Calculated properties

r²SCAN predicts that BeZnGe2As4 [I-4] has a cell volume (Z = 2) of 338.0 Å³ and a volume per atom of 21.12 Å³. GFN1-xTB (tight binding) gives W3ReS8 [Pmm2] (remark: doubtful: it relaxed to a cell whose proportions differ from the given one's by over 8%) a cell volume of 205.9 Å³, a number of atoms in the cell of 12 and a volume per atom of 17.16 Å³. PET-OMat-S+D3(BJ) (machine-learned potential) gives CdZnSeTe [Pmm2] a cell volume of 113.5 Å³ and a number of formula units Z of 1. r2SCAN+rVV10 predicts that WCo4Al3 [I4/mmm] has a cell volume (Z = 2) of 191.4 Å³.